{"compound": "BaAg2GeTe3S", "space_group": "P1", "method": "r2SCAN+rVV10", "dNN(Ge–S) [Å]": 2.22, "dNN(Ag–S) [Å]": 2.55, "dNN(Ge–Te) [Å]": 2.59, "dNN(Ba–S) [Å]": 3.20}
{"compound": "hexagonal Zr2CoAs2 (zirconium cobalt arsenide)", "space_group": "P63/mmc, #194", "method": "r2SCAN", "dNN(Co–As) [Å]": 2.30, "dNN(Zr–As) [Å]": 2.73}
{"compound": "tetragonal Pd-Cu-Zn compound PdCuZn2", "space_group": "P4/mmm, #123", "method": "r2SCAN", "dNN(Cu–Zn) [Å]": 2.63, "dNN(Pd–Zn) [Å]": 2.63}
{"compound": "RbOsO3", "space_group": "P63/mmc", "method": "r2SCAN", "dNN(Os–O) [Å]": 1.97, "dNN(Rb–O) [Å]": 3.07}
{"compound": "tetragonal Sr4SnTe5 (strontium tin telluride)", "space_group": "I4, #79", "method": "r2SCAN+rVV10", "dNN(Sn–Te) [Å]": 3.02, "dNN(Sr–Te) [Å]": 3.31}
{"compound": "Sc2AgZn", "space_group": "Fm-3m", "method": "r2SCAN", "dNN(Sc–Ag) [Å]": 2.93, "dNN(Sc–Zn) [Å]": 2.93}
{"compound": "BiAlS2", "space_group": "P3m1", "method": "r2SCAN+rVV10", "dNN(Al–S) [Å]": 2.38, "dNN(Bi–S) [Å]": 2.61}
{"compound": "cubic KEuIrH6 (potassium europium iridium hydride)", "space_group": "F-43m, #216", "method": "r2SCAN", "dNN(Ir–H) [Å]": 1.68, "dNN(Eu–H) [Å]": 2.73, "dNN(K–H) [Å]": 2.73}
{"compound": "tetragonal Na2PbCdTe4 (sodium lead cadmium telluride)", "space_group": "I-4, #82", "method": "r2SCAN+rVV10", "dNN(Cd–Te) [Å]": 2.81, "dNN(Pb–Te) [Å]": 2.85, "dNN(Na–Te) [Å]": 3.04}
{"compound": "NbMnNiPt", "space_group": "Pmmm", "method": "r2SCAN", "dNN(Nb–Mn) [Å]": 2.67, "dNN(Ni–Pt) [Å]": 2.67}
{"compound": "tetragonal La2Pt4ZnAs3 (lanthanum platinum zinc arsenide)", "space_group": "P-4m2, #115", "method": "r2SCAN", "dNN(Pt–As) [Å]": 2.47, "dNN(Pt–Zn) [Å]": 2.52, "dNN(La–Pt) [Å]": 3.30}
{"compound": "cubic Sr2PdTiO6 (strontium palladium titanium oxide)", "space_group": "Fm-3m, #225", "method": "r2SCAN", "dNN(Ti–O) [Å]": 1.94, "dNN(Pd–O) [Å]": 1.98, "dNN(Sr–O) [Å]": 2.77}
{"compound": "monoclinic Pd16B3 (palladium boride)", "space_group": "C2/c, #15", "method": "r2SCAN", "dNN(Pd–B) [Å]": 2.03}
{"compound": "cubic PtAgSb (platinum silver antimonide)", "space_group": "F-43m, #216", "method": "r2SCAN", "dNN(Pt–Ag) [Å]": 2.73, "dNN(Pt–Sb) [Å]": 2.73}
{"compound": "cubic Sr3BiN (strontium bismuth nitride)", "space_group": "Pm-3m, #221", "method": "r2SCAN+rVV10", "dNN(Sr–N) [Å]": 2.60, "dNN(Sr–Bi) [Å]": 3.68}
{"compound": "triclinic Sr2Ca6Mn7TiO24", "space_group": "P1, #1", "method": "r2SCAN+U", "dNN(Mn–O) [Å]": 1.86, "dNN(Ti–O) [Å]": 1.93, "dNN(Ca–O) [Å]": 2.33, "dNN(Sr–O) [Å]": 2.43}
{"compound": "cubic Hf-Ti-Mo-Pt compound HfTiMoPt", "space_group": "F-43m, #216", "method": "r2SCAN", "dNN(Hf–Mo) [Å]": 2.78, "dNN(Hf–Pt) [Å]": 2.78, "dNN(Ti–Mo) [Å]": 2.78}
{"compound": "tetragonal Mo-Pt-Cu compound MoPt14Cu", "space_group": "P4/mmm, #123", "method": "r2SCAN", "dNN(Mo–Pt) [Å]": 2.73, "nearest-neighbour Pt–Pt distance [Å]": 2.73, "dNN(Pt–Cu) [Å]": 2.74}
{"compound": "tetragonal Ti-Pt-Ga compound TiPt9Ga2", "space_group": "P4/mmm, #123", "method": "r2SCAN", "dNN(Pt–Ga) [Å]": 2.73, "nearest-neighbour Pt–Pt distance [Å]": 2.74, "dNN(Ti–Pt) [Å]": 2.74}
{"compound": "SrCa4P8", "space_group": "C2/m", "method": "r2SCAN", "nearest-neighbour P–P distance [Å]": 2.16, "dNN(Ca–P) [Å]": 2.89, "dNN(Sr–P) [Å]": 2.99}
{"compound": "rhombohedral RbLi2ScCl6 (rubidium lithium scandium chloride)", "space_group": "R-3, #148", "method": "r2SCAN+rVV10", "dNN(Sc–Cl) [Å]": 2.49, "dNN(Li–Cl) [Å]": 2.51, "dNN(Rb–Cl) [Å]": 3.26}
{"compound": "monoclinic Ca2Ga3Ge (calcium gallium germanide)", "space_group": "Cm, #8", "method": "r2SCAN", "nearest-neighbour Ga–Ga distance [Å]": 2.59, "dNN(Ga–Ge) [Å]": 2.66, "dNN(Ca–Ga) [Å]": 3.08, "dNN(Ca–Ge) [Å]": 3.10}
{"compound": "monoclinic La2ScHfAs4 (lanthanum scandium hafnium arsenide)", "space_group": "P2/m, #10", "method": "r2SCAN", "dNN(Hf–As) [Å]": 2.76, "dNN(Sc–As) [Å]": 2.79, "dNN(La–As) [Å]": 3.02}
{"compound": "orthorhombic Ca-Zn-Al compound Ca2Zn4Al3", "space_group": "Cmce, #64", "method": "r2SCAN", "dNN(Zn–Al) [Å]": 2.61, "dNN(Ca–Zn) [Å]": 3.08}
{"compound": "rhombohedral ordered Rb0.5K0.5BF4", "space_group": "R-3m, #166", "method": "r2SCAN", "dNN(B–F) [Å]": 1.40, "dNN(K–F) [Å]": 2.67, "dNN(Rb–F) [Å]": 3.08}
{"compound": "C28H12F4I2N2", "space_group": "P-1", "method": "r2SCAN+rVV10", "dNN(C–H) [Å]": 1.08, "nearest-neighbour C–C distance [Å]": 1.22, "dNN(C–N) [Å]": 1.32, "dNN(C–F) [Å]": 1.34, "dNN(C–I) [Å]": 2.10}
{"compound": "monoclinic La2AsN", "space_group": "P2/c, #13", "method": "r2SCAN+rVV10", "dNN(La–N) [Å]": 2.37, "dNN(La–As) [Å]": 3.04}
{"compound": "tetragonal Y-Sc-Ag compound YScAg4", "space_group": "P4/mmm, #123", "method": "r2SCAN", "dNN(Sc–Ag) [Å]": 2.91, "nearest-neighbour Ag–Ag distance [Å]": 2.92, "dNN(Y–Ag) [Å]": 3.05}
{"compound": "RhIrPt2", "space_group": "R3m", "method": "r2SCAN", "dNN(Rh–Ir) [Å]": 2.64, "nearest-neighbour Pt–Pt distance [Å]": 2.74}
{"compound": "orthorhombic ordered Ba0.5Sr0.5Si", "space_group": "Amm2, #38", "method": "r2SCAN", "nearest-neighbour Si–Si distance [Å]": 2.49, "dNN(Sr–Si) [Å]": 3.31, "dNN(Ba–Si) [Å]": 3.36}
{"compound": "Ba3Y2MoO9", "space_group": "C2/c", "method": "r2SCAN", "dNN(Mo–O) [Å]": 1.93, "dNN(Y–O) [Å]": 2.15, "dNN(Ba–O) [Å]": 2.70}
{"compound": "orthorhombic Y-Pd-Ag compound Y4Pd3Ag", "space_group": "Pmm2, #25", "method": "r2SCAN", "dNN(Y–Pd) [Å]": 2.85, "dNN(Pd–Ag) [Å]": 2.90}